Computed values

Calculations on L21 ZrCu2In(1 1 0) surface (4.5 Å slab) with SG4 (remark: doubtful: it includes the strain energy of another functional's geometry) yield a surface energy of 1.61 J/m². Calculations on anti-bixbyite Zn3N2(1 0 0) surface (terminated by a half-occupied layer of Zn, with a half-occupied layer of N, a half-occupied layer of N, a half-occupied layer of N, a half-occupied layer of Zn and 2 Zn beneath) with DFT-r2SCAN yield a surface energy of 1.19 J/m². With PBEsol+D3(BJ), we obtain for the (100) surface of SrBe2N2 in I4/mcm (11.2 Å film) (remark: doubtful: it includes the strain energy of another functional's geometry) a surface energy of 2.83 J/m². Calculations on tetragonal ZnAl2GeN4(1 0 1) surface in I-42m (terminated by a half-occupied layer of Zn, with N beneath) with DFT-r2SCAN yield a surface energy of 2.93 J/m². With DFT-r2SCAN, we obtain for monoclinic Yb2Cr2C3(1 0 0) surface in C2/m (terminated by a half-occupied layer of C, with Yb beneath) a surface energy of 2.01 J/m². With DFT-PBEsol, we obtain for cubic Y2NiRh(3 3 1) surface in Fm-3m (non-spin-polarized) a surface energy of 1.35 J/m². Calculations on monoclinic SrGeN2(0 0 1) surface in P21/c (5.2 Å slab) with DFT-HSE06 yield a surface energy of 1.22 J/m². With r2SCAN+rVV10, we obtain for orthorhombic AlSiCN(1 1 0) surface in Pmn21 a surface energy of 2.68 J/m².